- Br6CaPbRb2 (C2/m): r2SCAN+rVV10 calculated density 4.35 g cm⁻³, formation energy with respect to competing phases 7 meV/atom, cohesive energy Ec 3.41 eV per atom
- MnMoN (I4_1md): r2SCAN calculated density 7.86 g cm⁻³, formation energy with respect to competing phases 90 meV/atom, cohesive energy Ec 4.91 eV per atom, Fermi-level density of states 0.37 per eV per atom
- HfSe2 (Pnnm): PBE calculated density 7.29 g cm⁻³, formation energy with respect to competing phases 153 meV/atom, cohesive energy Ec 5.07 eV per atom [experimental value: HfSe2 (P-3m1): density = 7.46 g/cm³]
- Ba2H4Ir (I4/mmm): r2SCAN calculated density 6.22 g cm⁻³, formation energy with respect to competing phases -21 meV/atom, cohesive energy Ec 3.59 eV per atom, Fermi-level density of states 0.27 per eV per atom
- Cu5NaS6 (R-3m): r2SCAN calculated density 4.36 g cm⁻³, cohesive energy Ec 3.58 eV per atom, Fermi-level density of states 0.30 per eV per atom
- Cu2K2LiS3 (Amm2): r2SCAN calculated density 2.62 g cm⁻³, formation energy with respect to competing phases 101 meV/atom, cohesive energy Ec 3.37 eV per atom, Fermi-level density of states 0.33 per eV per atom
- CaCu5-type Fe5Y (P6/mmm): r2SCAN calculated density 6.80 g cm⁻³, formation energy with respect to competing phases 21 meV/atom, cohesive energy Ec 4.57 eV per atom, Fermi-level density of states 0.81 per eV per atom
- Cu2NiO4 (C2/c): r2SCAN+U calculated density 6.11 g cm⁻³, formation energy with respect to competing phases 70 meV/atom
- IrPZr (F-43m): r2SCAN calculated density 9.61 g cm⁻³, cohesive energy Ec 6.47 eV per atom
- antifluorite Rb2Te: r2SCAN calculated density 3.17 g cm⁻³, formation energy with respect to competing phases -168 meV/atom, cohesive energy Ec 2.46 eV per atom [experimental value: Rb2Te (phase not stated): density = 3.62 g/cm³ (pycnometric)]
- Ag2HgO2 (C2/c): r2SCAN calculated density 8.25 g cm⁻³, formation energy with respect to competing phases 45 meV/atom, cohesive energy Ec 2.60 eV per atom
- Mn3Nb6O11 (P-3m1): r2SCAN+U calculated density 6.08 g cm⁻³, formation energy with respect to competing phases -48 meV/atom
- AgNbO3 (R-3): r2SCAN+U calculated density 6.12 g cm⁻³, formation energy with respect to competing phases 11 meV/atom [experimental value: AgNbO3 (phase not stated): density = 6.8 g/cm³ (theoretical (X-ray) density)]
- Cs2H6NaY (Fm-3m): PBE calculated density 3.16 g cm⁻³, cohesive energy Ec 2.30 eV per atom
- La3SbTe3 (Cc): r2SCAN+rVV10 calculated density 6.79 g cm⁻³, cohesive energy Ec 5.09 eV per atom
- C2LuMo (Pnma): r2SCAN calculated density 9.92 g cm⁻³, formation energy with respect to competing phases 30 meV/atom, cohesive energy Ec 6.70 eV per atom, Fermi-level density of states 0.36 per eV per atom
- Bi2Li3Pt2 (P-4m2): r2SCAN calculated density 10.44 g cm⁻³, cohesive energy Ec 3.48 eV per atom, Fermi-level density of states 0.37 per eV per atom
- B4Nb4Si (Immm): PBE calculated density 7.05 g cm⁻³, formation energy with respect to competing phases 139 meV/atom, cohesive energy Ec 7.01 eV per atom, Fermi-level density of states 0.56 per eV per atom
- Na2TeO3 (P31): PBE calculated density 3.90 g cm⁻³, formation energy with respect to competing phases 49 meV/atom, cohesive energy Ec 3.76 eV per atom
- KRh6Sn4 (P-6m2): r2SCAN calculated density 9.23 g cm⁻³, cohesive energy Ec 4.56 eV per atom, Fermi-level density of states 0.51 per eV per atom
- AlO4YYb (I4mm): r2SCAN calculated density 7.46 g cm⁻³, formation energy with respect to competing phases 49 meV/atom, cohesive energy Ec 6.48 eV per atom, Fermi-level density of states 0.14 per eV per atom
- BePd3Si2Ti3 (P-62m): r2SCAN calculated density 6.89 g cm⁻³, cohesive energy Ec 5.14 eV per atom, Fermi-level density of states 0.50 per eV per atom
- BaMg2Sb2 (P-3m1): r2SCAN+rVV10 calculated density 4.44 g cm⁻³, formation energy with respect to competing phases -112 meV/atom, cohesive energy Ec 3.25 eV per atom [experimental value: density = 4.47 g/cm³ (Al2CaSi2 type, X-ray density)]
- AuNaZn (Pnma): r2SCAN+rVV10 calculated density 8.07 g cm⁻³, formation energy with respect to competing phases 20 meV/atom, cohesive energy Ec 2.47 eV per atom, Fermi-level density of states 0.28 per eV per atom
- CeInRh2 (Fm-3m): PBE calculated density 9.95 g cm⁻³, cohesive energy Ec 5.15 eV per atom, Fermi-level density of states 1.83 per eV per atom
- ordered Cs0.25Rb0.75Cl (Pm-3m): PBEsol calculated density 2.996 g cm⁻³, average distance from each atom to its closest neighbor 3.326 Å, unit cell dimension a 6.652 Å, Rb–neighbour distance averaged over the 6 closest atoms 3.326 Å, Cs–neighbour distance averaged over the 6 closest atoms 3.326 Å
- NaCaSb (P-62m): vdW-DF3-opt2 calculated density 3.62 g cm⁻³, formation energy with respect to competing phases -33 meV/atom
- As2NiRb2 (Pnma): r2SCAN calculated density 4.17 g cm⁻³, formation energy with respect to competing phases 12 meV/atom, cohesive energy Ec 2.88 eV per atom
- Br2Fe4Se3 (P4): r2SCAN+rVV10 calculated density 4.88 g cm⁻³, formation energy with respect to competing phases 93 meV/atom, cohesive energy Ec 3.81 eV per atom
- AlCuLi (P6_3/mmc): r2SCAN calculated density 3.97 g cm⁻³, formation energy with respect to competing phases 58 meV/atom, cohesive energy Ec 3.20 eV per atom, Fermi-level density of states 0.24 per eV per atom
- Au2BiLi4Sb (Amm2): r2SCAN calculated density 7.55 g cm⁻³, cohesive energy Ec 2.76 eV per atom, Fermi-level density of states 0.038 per eV per atom
- BaSc2O4 (C2/c): r2SCAN calculated density 4.94 g cm⁻³, formation energy with respect to competing phases -1 meV/atom, cohesive energy Ec 6.67 eV per atom